DFT results

crystal; space group; system; method; result
Gd2S3-type Sc2O3; -; holes; HSE06 + SOC; "thermopower S with 1e+18 carriers/cm³ at 600 K 743 μV/K; thermopower S with 1e+19 carriers/cm³ at 600 K 545 μV/K; thermopower S with 1e+20 carriers/cm³ at 600 K 347 μV/K; thermopower S with 1e+21 carriers/cm³ at 600 K 151 μV/K"
GaZn2AgSe4; I-42m; electrons as charge carriers; r2SCAN + SOC; "thermopower S with 1e+18 carriers/cm³ at 600 K -311 μV/K; thermopower S with 1e+19 carriers/cm³ at 600 K -137 μV/K; thermopower S with 1e+20 carriers/cm³ at 600 K -43 μV/K"